We ran PBEsol on Cs$_{2}$PbF$_{2}$Br$_{4}$ (#12) and found that its unit-cell volume (18 atoms) is 597.3 Å³.
When Zr5Mo (P4/mmm) is calculated with PBEsol, the cell volume V (Z = 1) is 125.2 Å³.
When β-LiAg (#221) is calculated with LDA, the cell volume (Z = 1) is 28.53 Å³.
We ran LDA on YHfIr$_{2}$ (#123) and found that its volume of the unit cell is 71.10 Å³ and its number of formula units Z is 1.
When Ba$_{4}$SnGeO$_{8}$ (#6) is calculated with r²SCAN, the unit cell volume is 261.2 Å³ and the number of formula units Z is 1.
We ran r²SCAN+rVV10 on CaInSn3Sb3 (Pm-3m) and found that its volume of the unit cell is 234.6 Å³ and its number of atoms in the cell is 8.
We ran r²SCAN on V$_{2}$WO$_{8}$ (#8) and found that its unit-cell volume (Z = 2) is 285.3 Å³.
When Ni$_{3}$Ga$_{2}$Ge (#194) is calculated with r²SCAN, the unit cell volume (12 atoms) is 166.0 Å³.